Computed values

[r2SCAN] calcium zirconium iridium oxide (CaZr2IrO8) in Cmmm, no. 65: dE_g/dP = 1.5 meV/GPa, calculated hydrostatic deformation potential of the gap (dE_g/dlnV) = -0.27 eV, calculated dE_g^dir/d ln V = -0.27 eV, d ln M/d ln V = 0.17, bulk modulus (K) = 184 GPa
[r2SCAN+rVV10] La6 P2 Si1 Te3 in C2/m, no. 12: heat of formation = -1.7 eV atom⁻¹
[HSE06] H1 P1 Rb1 in P1, no. 1: calculated energy band gap = 2.6 eV
[r2SCAN+rVV10] Ge2 S1 Se1 in Pmn21, no. 31: calculated density = 4.75 g/cm^3, signed distance to the hull of all other phases (positive above) = 31 meV atom⁻¹, E_coh per atom = 3.72 eV atom⁻¹